At the DFT-r2SCAN level, NiRh₄Pd [P4/mmm, #123] shows an absolute value of eQV_zz/h at the palladium nucleus of 33.2 MHz and a highest nuclear quadrupole resonance frequency of palladium of 9.95 MHz.
At the DFT-r2SCAN level, SrMgPdZn2 [Imm2] shows an absolute value of eQV_zz/h at the magnesium nucleus of 2.38 MHz, a highest nuclear quadrupole resonance frequency of magnesium of 0.632 MHz, a main component Vzz of the EFG tensor at Pd of 5.93 ×10²¹ V/m², an electric field gradient asymmetry η at the palladium nucleus of 0.89, an absolute value of eQV_zz/h at the palladium nucleus of 94.6 MHz and a highest nuclear quadrupole resonance frequency of palladium of 25.5 MHz.